| Formula | Symmetry | System | Method | Magnetic ions' share of the states at the poorer edge of the gap by DMFT, taken as 0 if there is no gap or a wide band sets it [%] |
|---|---|---|---|---|
| Fe2RuGe7 | I4/mmm | double counting: fixed, bands: r2scan, kelvin: 600 | r2SCAN+DMFT at 600 K with a fixed double counting | 0.00 |